LiIn (Fd-3m, no. 227) was studied in HSEsol, where its cell volume V equals 307.0 Å³ and its number of atoms in the cell equals 16. NbSnS4 (P-6m2, no. 187) was studied in r²SCAN+rVV10, where its unit cell volume (Z = 1) equals 127.1 Å³. Ga6N5As (P31m) was studied in DFT-LDA, where its unit cell volume equals 151.8 Å³ and its number of atoms in the cell equals 12. Within r²SCAN+rVV10, 3R-zirconium(II) chloride is found to have a unit cell volume (hexagonal axes) of 192.8 Å³ and a number of formula units Z of 3.